Task: estimate the r²SCAN+rVV10 result for C20H26N4O6 in P-1.
Answer: mean Bader charge (C) 0.37 e, mean Bader charge (H) 0.20 e, mean Bader charge (O) -1.27 e and mean Bader charge (N) -1.27 e

Q: What does r²SCAN give for Ti6SiTe2 in P-62m?
A: The mean Bader charge (Ti) is 0.97 e, the mean Bader charge (Si) is -2.37 e and the mean Bader charge (Te) is -1.71 e.

Q: What does r²SCAN give for Mg4Co7As6 in Im-3m?
A: The mean Bader charge (Mg) is 1.64 e, the mean Bader charge (Co) is -0.22 e and the mean Bader charge (As) is -0.84 e.

Q: What does r²SCAN give for PbCr5Se8 in C2/m?
A: The mean Bader charge (Pb) is 0.69 e, the mean Bader charge (Cr) is 1.25 e and the mean Bader charge (Se) is -0.86 e.

Q: What does r²SCAN give for NbNi14Cu in P4/mmm?
A: The mean Bader charge (Nb) is 1.22 e, the mean Bader charge (Ni) is -0.09 e and the mean Bader charge (Cu) is 0.09 e.

Task: estimate the r²SCAN result for Mg3Pd2Ga in P4/mmm.
Answer: mean Bader charge (Mg) 1.58 e, mean Bader charge (Pd) -1.74 e and mean Bader charge (Ga) -1.25 e

Q: What does r²SCAN give for V5As in Cmmm?
A: The mean Bader charge (V) is 0.27 e and the mean Bader charge (As) is -1.37 e.

Task: estimate the r²SCAN+U result for Ca2W3O8 in Cm.
Answer: mean Bader charge (Ca) 1.63 e, mean Bader charge (W) 2.30 e and mean Bader charge (O) -1.27 e

Task: estimate the r²SCAN+U+rVV10 result for NiSeO3 in C2/m.
Answer: mean Bader charge (Ni) 1.37 e, mean Bader charge (Se) 2.04 e and mean Bader charge (O) -1.14 e

Q: What does r²SCAN+rVV10 give for RbTlGeS3 in C2/m?
A: The mean Bader charge (Rb) is 0.84 e, the mean Bader charge (Tl) is 0.61 e, the mean Bader charge (Ge) is 1.40 e and the mean Bader charge (S) is -0.95 e.

Task: estimate the r²SCAN result for YPt2GaAl in I-4m2.
Answer: mean Bader charge (Y) 1.87 e, mean Bader charge (Pt) -2.16 e, mean Bader charge (Ga) 0.47 e and mean Bader charge (Al) 1.97 e

Q: What does r²SCAN+rVV10 give for KI2 in C2/m?
A: The mean Bader charge (K) is 0.83 e and the mean Bader charge (I) is -0.42 e.

Q: What does r²SCAN+rVV10 give for YCuTe2 in P3m1?
A: The mean Bader charge (Y) is 1.82 e, the mean Bader charge (Cu) is 0.21 e and the mean Bader charge (Te) is -1.01 e.

Task: estimate the r²SCAN result for Y3Ni4B4C3 in I4/mmm.
Answer: mean Bader charge (Y) 1.87 e, mean Bader charge (Ni) -0.14 e, mean Bader charge (B) 0.49 e and mean Bader charge (C) -2.33 e

Q: What does r²SCAN give for Y3Ni2Ge3 in Cmcm?
A: The mean Bader charge (Y) is 1.64 e, the mean Bader charge (Ni) is -0.74 e and the mean Bader charge (Ge) is -1.15 e.

Q: What does r²SCAN give for Mg6Au5In in Immm?
A: The mean Bader charge (Mg) is 1.61 e, the mean Bader charge (Au) is -1.80 e and the mean Bader charge (In) is -0.65 e.

Q: What does r²SCAN give for EuHgSn in P6_3mc?
A: The mean Bader charge (Eu) is 1.29 e, the mean Bader charge (Hg) is -0.79 e and the mean Bader charge (Sn) is -0.50 e.

Q: What does r²SCAN give for LaMg5Ni in Cmcm?
A: The mean Bader charge (La) is 0.97 e, the mean Bader charge (Mg) is 0.49 e and the mean Bader charge (Ni) is -3.44 e.

Q: What does r²SCAN give for Sc8PdGa2 in C2/m?
A: The mean Bader charge (Sc) is 1.04 e, the mean Bader charge (Pd) is -3.00 e and the mean Bader charge (Ga) is -2.67 e.

Q: What does r²SCAN give for ErIr3B2 in P6/mmm?
A: The mean Bader charge (Er) is 1.75 e, the mean Bader charge (Ir) is -0.62 e and the mean Bader charge (B) is 0.05 e.

Q: What does r²SCAN give for CuAgAu2 in P4/mmm?
A: The mean Bader charge (Cu) is 0.38 e, the mean Bader charge (Ag) is 0.21 e and the mean Bader charge (Au) is -0.29 e.

Q: What does r²SCAN give for Bi2SiO5 in Pnma?
A: The mean Bader charge (Bi) is 2.00 e, the mean Bader charge (Si) is 3.29 e and the mean Bader charge (O) is -1.46 e.

Q: What does r²SCAN give for SrPd2SiAs in I4mm?
A: The mean Bader charge (Sr) is 1.40 e, the mean Bader charge (Pd) is -0.53 e, the mean Bader charge (Si) is 0.39 e and the mean Bader charge (As) is -0.75 e.

Task: estimate the r²SCAN result for BaCaAu2 in P6_3/mmc.
Answer: mean Bader charge (Ba) 1.21 e, mean Bader charge (Ca) 1.28 e and mean Bader charge (Au) -1.24 e